## ordered Rb0.5K0.5F [R-3m]
HSE06 results
calculated energy gap: 7.96 eV

## RbCaVBr6 [P312]
HSE06 results
calculated energy gap: 2.67 eV

## GaFe3B4 [Pmmm]
r²SCAN results
shear modulus μ: 109 GPa
modulus of elasticity in tension: 279 GPa

## Cs4K2CuSi2O8 [P42/mnm]
r²SCAN+U results
per-atom electron population of the occupied Cs(5p) states: 5.9
occupied Cs 5p band centre relative to the VBM: -8.01 eV
per-atom electron population of the occupied K(3p) states: 6.0
occupied K 3p band centre relative to the VBM: -12.64 eV
per-atom electron population of the occupied Cu(3d) states: 9.3
occupied Cu 3d band centre relative to the VBM: -3.70 eV

## Ca4Bi2S [I4/mmm]
r²SCAN shifted to the HSE06 gap + spin-orbit coupling results
index of refraction at 589 nm for light polarized perpendicular to the c-axis: 3.67
refractive index nc at 589 nm: 3.50

## glassy In0.61Al0.39O1.5
r²SCAN+rVV10 results
remark: a learned potential made the glass
harmonic specific heat at 100 K: 0.178 J/(g K)
harmonic specific heat at 150 K: 0.268 J/(g K)
harmonic specific heat at 200 K: 0.342 J/(g K)
harmonic specific heat at 250 K: 0.398 J/(g K)
harmonic specific heat at 300 K: 0.440 J/(g K)
harmonic specific heat at 400 K: 0.494 J/(g K)

## LiSr2CN2Br3 [Fd-3m], N vacancy (VN)
DD-RSH-CAM results
(+/0) level relative to the valence band maximum: 5.33 eV
(+/0) level's depth below the conduction band minimum: 1.38 eV
(0/-) level relative to the valence band maximum: 5.66 eV
(0/-) level's depth below the conduction band minimum: 1.05 eV
(-/2-) level relative to the valence band maximum: 6.13 eV
(-/2-) level's depth below the conduction band minimum: 0.58 eV

## MgLiFrSe2 [I-4m2]
HSE06 results
calculated minimum vertical gap between the valence and conduction bands: 3.54 eV
calculated band gap in the presence of spin-orbit coupling: 3.36 eV
calculated minimum direct band gap with spin-orbit coupling: 3.36 eV

## high-pressure UO3(100) surface, d_slab = 10.4 Å
r²SCAN results
E_surf: 0.74 J m-2

## RhNiF6 [R-3]
r²SCAN+U results
bulk modulus B: 45 GPa

## V2O5(110) surface [Fdd2], O termination above O and V
r²SCAN results
Δz of surface O (positive away from the slab center): -1.48 Å

## vulcanite CuTe [Pmmn]
r²SCAN+rVV10 results
DOS(EF) (with SOC): 0.35 per eV per atom

## SrGe4O9 [P321], Sr 3d5/2 core level
HSE06 results
electron binding energy with the valence band edge Ev taken as zero: 129.98 eV

## GaZn2InSr [Imm2]
PET-OMAD-S (machine-learned potential) results
remark: without LO-TO splitting
maximum zone-center phonon frequency (no LO-TO splitting): 207 1/cm

## defect chalcopyrite Al2CdTe4, Al self-interstitial (Al_i)
r²SCAN+rVV10 with HSE06 band edges results
remark: further charges may be stable
PL FWHM (300 K, hole capture, initial charge +2): 0.39 eV

## AgO2F [C222_1]
HSE06 results
highest O on-site moment magnitude within atom-centered spheres: 0.52 Bohr magnetons

## Rh6YAs4 [P-6m2]
r²SCAN results
ε1 at 633 nm: 11
imaginary permittivity ε″ at 633 nm: 22

## Zn5CuPt2 [I4/mmm]
r²SCAN results
volume-normalised absorption cross-section of a small spherical particle in water over 400–700 nm: 26 μm²/μm³
volume-normalised absorption cross-section of a small spherical particle in water over 700–1350 nm: 2.9 μm²/μm³

## MgIn2GeN4 [I-42m]
HSE12 results
C13: 133.4 GPa
C33: 197.3 GPa
C44: 114.9 GPa
Poisson's ratio from the Hill-averaged bulk and shear moduli: 0.294
longitudinal acoustic velocity (polycrystalline average): 6.594 km s⁻¹
polycrystalline shear wave velocity: 3.559 km s⁻¹

## ScHfCuZn [P4mm]
r²SCAN results
shear modulus μ: 43.9 GPa
modulus of elasticity in tension: 116 GPa
Poisson's ratio ν: 0.32
ρ: 8.37 g/cm³
modulus of hydrostatic compression: 105 GPa
universal elastic anisotropy index: 1.1

## Mg3TeSe2 [Cc], p-type transport
HSE06 + spin-orbit coupling results
peak thermoelectric power factor per relaxation time at 300 K: 9.2 ×10¹⁰ W/(m K² s)
peak thermoelectric power factor per relaxation time at 600 K: 18 ×10¹⁰ W/(m K² s)
peak thermoelectric power factor per relaxation time at 900 K: 21 ×10¹⁰ W/(m K² s)

## Ni5Cu4 [I4/mmm], (001) surface, 3.5 Å film
PBEsol+DMFT results
maximum long-time d-shell magnetic moment in the paramagnetic phase: 0.546 Bohr magnetons
largest unscreened (instantaneous) d-shell local moment: 1.015 Bohr magnetons
quasiparticle mass renormalisation: 3.800

## GaIn2Au4Ba [R-3m]
r²SCAN results
volume-normalised absorption cross-section of a small spherical particle in water over 400–700 nm: 12 μm²/μm³
volume-normalised absorption cross-section of a small spherical particle in water over 700–1350 nm: 3.2 μm²/μm³

## Rh2PtSn2 [Cmc21]
r²SCAN results
per-atom electron population of the occupied Rh(4d) states: 8.5
centroid of the occupied Rh 4d PDOS (EF = 0): -2.42 eV
per-atom electron population of the occupied Pt(5d) states: 9.1
centroid of the occupied Pt 5d PDOS (EF = 0): -3.66 eV
per-atom electron population of the occupied Sn(5s) states: 1.3
centroid of the occupied Sn 5s PDOS (EF = 0): -8.35 eV